r²SCAN gives Zn$_{4}$Au$_{5}$Ag (P4/mmm, no. 123) a reflectance (450 nm) of 63 %, a reflectance (550 nm) of 74 %, a reflectance (633 nm) of 83 % and a reflectance (650 nm) of 85 %. r²SCAN gives RuY$_{6}$S$_{4}$ (Cmcm, no. 63) a reflectance (450 nm) of 35 %, a reflectance (550 nm) of 39 %, a reflectance (633 nm) of 44 % and a reflectance (650 nm) of 45 %. r²SCAN predicts that NiSnTe (Pmn21) has a reflectance (450 nm) of 59 %, a reflectance (550 nm) of 58 %, a reflectance (633 nm) of 63 % and a reflectance (650 nm) of 63 %. r²SCAN predicts that Al$_{8}$TaHf$_{3}$ (R3m, no. 160) has a reflectance (450 nm) of 58 %, a reflectance (550 nm) of 58 %, a reflectance (633 nm) of 57 % and a reflectance (650 nm) of 57 %. r²SCAN predicts that RhNiMgSb (F-43m, no. 216) has a reflectance (450 nm) of 51 %, a reflectance (550 nm) of 42 %, a reflectance (633 nm) of 38 % and a reflectance (650 nm) of 38 %. r²SCAN gives CrTa$_{3}$ (P4/mmm, no. 123) a reflectance (450 nm) of 51 %, a reflectance (550 nm) of 51 %, a reflectance (633 nm) of 54 % and a reflectance (650 nm) of 55 %. r²SCAN predicts that Zn$_{9}$Pt$_{2}$Ca$_{3}$ (Immm, no. 71) has a reflectance (450 nm) of 58 %, a reflectance (550 nm) of 67 %, a reflectance (633 nm) of 71 % and a reflectance (650 nm) of 72 %. r2SCAN+U gives V$_{4}$KO$_{10}$ (Cmcm, no. 63) a reflectance (450 nm) of 17 %, a reflectance (550 nm) of 17 %, a reflectance (633 nm) of 13 % and a reflectance (650 nm) of 13 %. r²SCAN predicts that GaNa$_{2}$As$_{2}$ (C2/m, no. 12) has a reflectance (450 nm) of 36 %, a reflectance (550 nm) of 34 %, a reflectance (633 nm) of 31 % and a reflectance (650 nm) of 30 %. r²SCAN predicts that InMg$_{2}$Y$_{2}$ (R-3m, no. 166) has a reflectance (450 nm) of 43 %, a reflectance (550 nm) of 49 %, a reflectance (633 nm) of 57 % and a reflectance (650 nm) of 57 %. r²SCAN gives In$_{4}$AuRh$_{5}$ (P4/mmm, no. 123) a reflectance (450 nm) of 48 %, a reflectance (550 nm) of 55 %, a reflectance (633 nm) of 53 % and a reflectance (650 nm) of 53 %. r²SCAN predicts that AuCuNbTi (P4mm, no. 99) has a reflectance (450 nm) of 54 %, a reflectance (550 nm) of 63 %, a reflectance (633 nm) of 59 % and a reflectance (650 nm) of 60 %.